DFT results

- paralaurionite (lead hydroxychloride), C_O defect, growth conditions most conducive to defect formation: r2SCAN+rVV10 with HSE06 band edges defect formation enthalpy with the Fermi energy at midgap 5.47 eV
- WYN3 (space group #15), C_N defect, 8f position, fractional coordinates 0.14, 0.5, 0.44, synthesis conditions most favouring the defect: r2SCAN with HSE06 band edges (remark: further charges may be stable) defect formation enthalpy with the Fermi energy at midgap 2.25 eV
- cristobalite-type BAsO4 (space group I-4), Fe on As's site, in the growth that favours it most: r2SCAN with HSE06 band edges (remark: further charges may be stable) defect formation enthalpy with the Fermi energy at midgap 2.85 eV
- ULi4O5 (space group #87), Ce_Li defect, growth conditions most conducive to defect formation: r2SCAN with HSE06 band edges (remark: further charges may be stable) defect formation enthalpy with the Fermi energy at midgap 1.44 eV
- Bi2GeO5 (space group #36), N_O defect, Wyck. 4a, frac. coords. 0 0.42 0.77, most defect-favoring growth limit: r2SCAN with HSE06 band edges defect formation enthalpy with the Fermi energy at midgap 2.53 eV
- SnBiBS4 (space group #4), V_B defect, growth conditions most conducive to defect formation: r2SCAN+rVV10 with HSE06 band edges defect formation enthalpy with the Fermi energy at midgap 1.41 eV
- Ca2AgBiS4 (space group Fmm2), V on Ca's site, in the growth that favours it most: r2SCAN with HSE06 band edges defect formation enthalpy with the Fermi energy at midgap 0.93 eV
- 4H-silicon carbide, N_i defect, growth conditions most conducive to defect formation: r2SCAN with HSE06 band edges defect formation enthalpy with the Fermi energy at midgap 5.63 eV
- In3Ru (space group #136), H_i defect, growth conditions most conducive to defect formation: r2SCAN with HSE06 band edges defect formation enthalpy with the Fermi energy at midgap 0.86 eV
- ordered Mg0.25Cd0.75O (space group #47), V_O defect, 1e site at (0, 0.5, 0), most favorable growth conditions for the defect: r2SCAN with HSE06 band edges (remark: further charges may be stable) defect formation enthalpy with the Fermi energy at midgap -1.05 eV
- AgIn5Se8 (space group P-42m), interstitial Ag, in the growth that favours it most: r2SCAN+rVV10 with HSE06 band edges defect formation enthalpy with the Fermi energy at midgap -0.22 eV
- α-tin monosulfide, F_S defect, growth conditions most conducive to defect formation: r2SCAN+rVV10 with HSE06 band edges (remark: further charges may be stable) defect formation enthalpy with the Fermi energy at midgap 0.85 eV